Computed values

Calculations on Sc4CSe3 (I4/mmm) with r2SCAN meta-GGA yield a reflectance at 450 nm of 29 %, a reflectance at 550 nm of 25 %, a reflectance at 633 nm of 22 % and a reflectance at 650 nm of 20 %.
Calculations on LaSrZn4 (Imm2) with r2SCAN meta-GGA yield a reflectance at 450 nm of 59 %, a reflectance at 550 nm of 62 %, a reflectance at 633 nm of 64 % and a reflectance at 650 nm of 65 %.
Calculations on HoHg3 (P63/mmc) with r2SCAN meta-GGA yield a reflectance at 450 nm of 60 %, a reflectance at 550 nm of 66 %, a reflectance at 633 nm of 73 % and a reflectance at 650 nm of 74 %.
Calculations on Ge3Ni12Ta (P4/mmm) with r2SCAN meta-GGA yield a reflectance at 450 nm of 54 %, a reflectance at 550 nm of 59 %, a reflectance at 633 nm of 68 % and a reflectance at 650 nm of 68 %.